{"formula": "rhombohedral Ca2Pd3Zn", "sg": "R-3m, no. 166", "case": "Y replacing Ca (Y(Ca)), substituted fraction x = 1/8", "xc": "MACE-MPA-0 (machine-learned potential)", "substitution energy [eV]": -0.2}
{"formula": "Na3TeF", "sg": "Pm-3m", "case": "S substituting for Te, 1 in 8", "xc": "MS-PBEl", "remark": "doubtful: it includes the strain energy of another functional's geometry", "substitution energy [eV]": 0.1}
{"formula": "Ba4Ga2O", "sg": "P21/m", "case": "Si substituting for Ga (7-fold site), 1 in 8", "xc": "r2SCAN+SOC", "remark": "doubtful: it includes the strain energy of another functional's geometry", "substitution energy [eV]": 0.0}
{"formula": "MnIn2S2Se2", "sg": "Cm", "case": "Bi substituting for Mn, 1 in 4", "xc": "r²SCAN", "remark": "doubtful: it includes the strain energy of another functional's geometry", "substitution energy [eV]": 1.8}
{"formula": "monoclinic ScAlN2", "sg": "C2/m, no. 12", "case": "Ge replacing Al (Ge(Al)) (site 3 of 3), substituted fraction x = 1/8", "xc": "MACE-MPA-0 (machine-learned potential)", "substitution energy [eV]": 3.1}
{"formula": "tetragonal Ti2NbAl5", "sg": "I4/mmm, no. 139", "case": "Zn replacing Al (Zn(Al)) (next to 8 Al and 4 Nb), substituted fraction x = 1/25", "xc": "r²SCAN", "substitution energy [eV]": 0.1}
{"formula": "NbCu2Zn3", "sg": "P4/mmm", "case": "Sn substituting for Zn (14-fold site), 1 in 12", "xc": "PET-MAD-S 1.6 (machine-learned potential)", "substitution energy [eV]": 0.8}
{"formula": "monoclinic SrGeP2O8", "sg": "C2/m, no. 12", "case": "Sn replacing Ge (Sn(Ge)), substituted fraction x = 1/4", "xc": "SevenNet-0 (machine-learned potential)", "substitution energy [eV]": -0.1}